Computed values

Y₅Co₂Sn (I4/mcm, no. 140) | DFT-r2SCAN | electrons per atom (filled shells, Sn 5p) 3.3 | band centre from the Fermi level (filled shells, Sn 5p) -2.17 eV
BiAsSe₂S (R3m, no. 160) | rev-vdW-DF2 | magnetic moment 0.0 μB per atom
La₃SiN₃Se₂ (R3̄, no. 148) | DFT-r2SCAN | field gradient Vzz (Si) 1.35 ×10²¹ V/m² | field gradient's asymmetry (Si) 0.28
(001) Y₂AlSi₂ surface (Immm, no. 71), terminated by Y over AlSi₂ | DFT-r2SCAN | work function 2.5 eV
Ba3SrCa2Te6 (C2/m), (512) surface, ending in BaCaTe2 (out of Ba3SrCa2Te6) over Ba2Ca2Te4 (out of Ba3SrCa2Te6) and Ba3SrCa2Te6, from the bulk band edges | r2SCAN+rVV10 | surface ionization energy 4.6 eV
K₂CuFe(CN)₆ (C2/m, no. 12) | DFT-r2SCAN | hole mass (at 9° from the normal to the bc plane) 2.7 m_e | hole mass (along b) 6.3 m_e | hole mass (at 9° from c) 6.4 m_e
KNiF5 (P212121) | DFT-r2SCAN | formation energy -2.2 eV per atom
ScNiSi₃ (Cmmm, no. 65) | DFT-r2SCAN | superconducting temperature at other mu star (0.10) 1.6 K | superconducting temperature at other mu star (0.16) 0.31 K
Fe₃Rh₄Al (P4/mmm, no. 123) | r2SCAN+DMFT at 600 K with a fixed double counting, paramagnetic | paramagnet's gap by DMFT 0.0 eV | largest instantaneous local moment along one axis by DMFT 3.08 μB | paramagnet's largest lasting local moment along one axis by DMFT 2.94 μB
trirutile Bi₂MgO₆ | DFT-r2SCAN | energy above hull 14 meV/atom | cohesive energy 3.98 eV/atom | density 7.81 g/cm³ | formation energy with spin-orbit coupling -1.282 eV/atom
Al₀.₇₅₄In₀.₂₄₆P (F4̄3m, no. 216), chemically disordered alloy | DFT-HSE06 | theoretical band gap 2.3 eV
Fr₃KTe₂ (P4̄m2, no. 115) | r2SCAN+rVV10 | nearest neighbours (Fr–Te) 3.76 Å | nearest neighbours (K–Te) 3.76 Å